{"compound": "K2AuGaCl6", "space_group": "Fm-3m", "method": "SevenNet-0 (machine-learned potential)", "unit cell volume (40 atoms) [Å³]": 1067}
{"compound": "D022 VAl3", "method": "optB88-vdW", "unit cell volume [Å³]": 117.7, "number of formula units Z": 2, "volume per atom [Å³]": 14.71}
{"compound": "cubic Cs2HgTe", "space_group": "Fm-3m, no. 225", "method": "DFT-r2SCAN", "unit cell volume (Z = 4) [Å³]": 730.3}
{"compound": "tetragonal AuAg2In2", "space_group": "I4mm, no. 107", "method": "DFT-r2SCAN", "unit cell volume [Å³]": 200.0, "number of atoms in the cell": 10, "volume per atom [Å³]": 20.00}
{"compound": "tetragonal NaGaO2", "space_group": "I-42d, no. 122", "method": "DFT-PBEsol", "unit cell volume (16 atoms) [Å³]": 207.2}
{"compound": "monoclinic LaY3Lu2N6", "space_group": "C2, no. 5", "method": "PET-MAD-S 1.6 (machine-learned potential)", "unit cell volume [Å³]": 354.9, "number of formula units Z": 2, "volume per atom [Å³]": 14.79}
{"compound": "rhombohedral HgTiO3", "space_group": "R3c, no. 161", "method": "DFT-PBE", "unit cell volume (hexagonal axes) [Å³]": 359.4, "number of formula units Z": 6}
{"compound": "orthorhombic CsVO2(NO3)2", "space_group": "P212121, no. 19", "method": "DFT-r2SCAN", "unit cell volume (48 atoms) [Å³]": 786.2}
{"compound": "NaPdIn2", "space_group": "P4/mmm", "method": "r2SCAN+rVV10", "unit cell volume [Å³]": 79.40, "number of formula units Z": 1, "volume per atom [Å³]": 19.85}
{"compound": "rock-salt ScN", "method": "RPBE+SOC", "unit cell volume (Z = 4) [Å³]": 93.89}
{"compound": "orthorhombic BaCa3S4", "space_group": "Cmmm, no. 65", "method": "DFT-PBEsol", "unit cell volume [Å³]": 395.7, "number of atoms in the cell": 16}
{"compound": "monoclinic VCoFe6Pt2Ni6", "space_group": "Cm, no. 8", "method": "DFT-PBEsol", "remark": "doubtful", "unit cell volume [Å³]": 366.2, "number of formula units Z": 2}
{"compound": "trigonal Y10TiB16O3", "space_group": "P-3m1, no. 164", "method": "DFT-r2SCAN", "unit cell volume [Å³]": 361.8, "number of atoms in the cell": 30}
{"compound": "tetragonal γ-LiAlO2", "method": "optB86b-vdW", "unit cell volume [Å³]": 169.0, "number of atoms in the cell": 16}
{"compound": "monoclinic Mg4Se3Te", "space_group": "Cm, no. 8", "method": "PET-MAD-S 1.6 (machine-learned potential)", "unit cell volume [Å³]": 449.7, "number of formula units Z": 2}
{"compound": "monoclinic KAgMgSnO4", "space_group": "P21/m, no. 11", "method": "DFT-r2SCAN", "unit cell volume (Z = 2) [Å³]": 213.9}
{"compound": "orthorhombic Nb4MnRu", "space_group": "Amm2, no. 38", "method": "DFT-r2SCAN", "unit cell volume [Å³]": 192.2, "number of formula units Z": 2, "volume per atom [Å³]": 16.02}
{"compound": "rock-salt MgTe", "method": "r2SCAN+rVV10", "unit cell volume [Å³]": 208.2, "number of atoms in the cell": 8, "volume per atom [Å³]": 26.02}
{"compound": "C3BrN", "space_group": "P21/m", "method": "r2SCAN+rVV10+SOC", "remark": "doubtful: it relaxed to a cell whose proportions differ from the given one's by over 8%", "unit cell volume (10 atoms) [Å³]": 181.8}
{"compound": "hexagonal LaYRu6B4", "space_group": "P6/mmm, no. 191", "method": "PET-OMAD-S (machine-learned potential)", "unit cell volume [Å³]": 157.1, "number of formula units Z": 1}
{"compound": "tetragonal Sr2RuBiO6", "space_group": "P4/mmm, no. 123", "method": "DFT-PBE", "unit cell volume (10 atoms) [Å³]": 147.9, "volume per atom [Å³]": 14.79}
{"compound": "rhombohedral Cs2O", "space_group": "R-3m, no. 166", "method": "PET-OMat-S (machine-learned potential)", "unit cell volume (hexagonal axes) [Å³]": 352.4, "number of atoms in the cell": 9, "volume per atom [Å³]": 39.15}
{"compound": "Hf2W", "space_group": "C2/m", "method": "DFT-HSE06", "unit cell volume (Z = 4) [Å³]": 240.3, "volume per atom [Å³]": 20.02}
{"compound": "monoclinic Sc2GaAlS5O", "space_group": "Cm, no. 8", "method": "DFT-PBEsol", "unit cell volume [Å³]": 363.6, "number of formula units Z": 2}